PBEsol+DMFT predicts that ZrV2Mn intermetallic (P4/mmm) has an electronic heat capacity coefficient γ of 12.300 mJ/(mol K²). r2SCAN predicts that Sr2Pd4Ge3P (P-4m2) has an energy above hull of 50 meV/atom, a cohesive energy of 4.24 eV/atom, a states at Fermi level of 0.41 per eV per atom, an unenhanced Sommerfeld coefficient of 9.7 mJ/(mol K²) and a density of 7.23 g/cm³. r2SCAN+rVV10, harmonic gives Hf10CuGa2Sb5 (hafnium copper gallium antimonide) (Cm) (element: Sb) a ratio of the lowest phonon gap's upper edge to its lower (1 if there is no gap) by r2SCAN of 1.05, a zero-point energy by r2SCAN of 25.3 meV per atom, a vibrational entropy at 298 K by r2SCAN of 679 J/(mol K), a mean frequency of Sb's vibrations by r2SCAN of 148 cm⁻¹, a mean force constant of Sb by r2SCAN of 170 N/m and a root-mean-square displacement of Sb along one axis at 0 K by r2SCAN of 0.0328 Å. PBEsol+DMFT gives VCo6Ge (vanadium cobalt germanide) (P4/mmm) (-1% biaxial strain in the (001) plane) an electronic heat capacity coefficient γ of 55.720 mJ/(mol K²). r2SCAN predicts that Ni3RuSi2 (Pmc21) has an energy above hull of 0.0 meV/atom, a cohesive energy of 5.47 eV/atom, a states at Fermi level of 0.35 per eV per atom, an unenhanced Sommerfeld coefficient of 4.98 mJ/(mol K²) and a density of 8.07 g/cm³. r2SCAN predicts that FeBON (P4/nmm) has an energy above hull of 812 meV/atom, a cohesive energy of 5.22 eV/atom, a states at Fermi level of 0.09 per eV per atom, an unenhanced Sommerfeld coefficient of 0.88 mJ/(mol K²) and a density of 4.83 g/cm³. PBEsol+DMFT predicts that CoCu2 intermetallic (P-3m1) (+3% biaxial strain in the (0001) plane, other dimensions held) has an electronic heat capacity coefficient γ of 34.35 mJ/(mol K²). r2SCAN+rVV10 gives zinc indium gallium tin oxide glass (In/(Zn+In+Ga+Sn) = 0.22, Ga/(Zn+In+Ga+Sn) = 0.16, Sn/(Zn+In+Ga+Sn) = 0.09) (remark: a learned potential made the glass) a vibrational entropy at 300 K of 2.68 k_B per atom and a zero-point energy of 61.3 meV/atom. r2SCAN+rVV10 gives amorphous C36Si29H26N9 at 1.934 g/cm³ (remark: a learned potential made the glass) a vibrational entropy at 300 K of 1.097 k_B per atom and a zero-point energy of 155 meV/atom. PBEsol+DMFT predicts that MoSi (molybdenum silicide) (P213) has an electronic heat capacity coefficient γ of 3.652 mJ/(mol K²). r2SCAN+rVV10 gives Rb2ZnGeSe4 (I-42m) an isochoric heat capacity (50 K) of 88.0 J/(mol K), an isochoric heat capacity (100 K) of 147.2 J/(mol K), an isochoric heat capacity (200 K) of 182.4 J/(mol K), an isochoric heat capacity (298 K) of 191.2 J/(mol K), an isochoric heat capacity (600 K) of 197.6 J/(mol K) and an isochoric heat capacity (1000 K) of 198.4 J/(mol K). r2SCAN predicts that ZrFeGe2 (zirconium iron germanide) (Pbam) has an energy above hull of 9 meV/atom, a cohesive energy of 5.01 eV/atom, a states at Fermi level of 0.46 per eV per atom, an unenhanced Sommerfeld coefficient of 4.36 mJ/(mol K²) and a density of 7.64 g/cm³. r2SCAN predicts that red lead (Pb3O4) has a vibrational entropy (50 K) of 37.1 J/(mol K), a vibrational entropy (100 K) of 84.0 J/(mol K), a vibrational entropy (200 K) of 158.2 J/(mol K), a vibrational entropy (298 K) of 214.2 J/(mol K), a vibrational entropy (600 K) of 325.5 J/(mol K) and a vibrational entropy (1000 K) of 412.3 J/(mol K). Measurements on it find a standard entropy of 50.5 cal/(mol K) (minium, tetragonal, 298 K). PBEsol+DMFT gives NbSiSb (P4/nmm) an electronic heat capacity coefficient γ of 1.359 mJ/(mol K²). PBEsol+DMFT gives NbZn3Pt4 (I4/mmm) an electronic heat capacity coefficient γ of 14.200 mJ/(mol K²). harmonic phonons in HSE06 (as a correction to r2SCAN's) predicts that AlAsO4 (Cmmm) has a ratio of the lowest phonon gap's upper edge to its lower (1 if there is no gap) by HSE06 of 1, a zero-point energy by HSE06 of 92.4 meV per atom, a vibrational entropy at 298 K by HSE06 of 68.4 J/(mol K) and a harmonic heat capacity at 298 K by HSE06 of 94.8 J/(mol K).